* CdCo2O3 in P3m1, No. 156: MACE-MPA-0 (machine-learned potential) (remark: not the ground state) unit cell volume 81.78 Å³, number of formula units Z 1, volume per atom 13.63 Å³
* CdCeO8V2 in I-4m2, No. 119: r²SCAN+U unit cell volume 324.0 Å³, number of atoms in the cell 24
* AuCNb2 in R-3m, No. 166: r²SCAN+D3(BJ)-ATM+SOC unit cell volume (hexagonal axes, 12 atoms) 178.2 Å³
* Cu2Ga2MoO16W3 in P1, No. 1: HSE06 unit cell volume 553.2 Å³, number of formula units Z 1
* AlCu4Sc in F-43m, No. 216: WC unit cell volume (24 atoms) 323.8 Å³, volume per atom 13.49 Å³
* cadmium pyrophosphate in C2/m, No. 12: PBEsol unit cell volume (22 atoms) 278.1 Å³
* GeSi in P-6m2, No. 187: LDA unit cell volume 83.65 Å³, number of atoms in the cell 4, volume per atom 20.91 Å³
* Al3AsNP in Imm2, No. 44: revTPSS unit cell volume (Z = 2) 205.4 Å³